First-principles data

[r²SCAN] Li3Ho3ZrS8 in R-3m, No. 166: cell volume (hexagonal axes) = 950.8 Å³, number of atoms in the cell = 45
[r2SCAN+D4+SOC] KMg2Cd2P3 in R-3m, No. 166: cell volume (hexagonal axes) = 562.8 Å³, number of formula units Z = 3, volume per atom = 23.45 Å³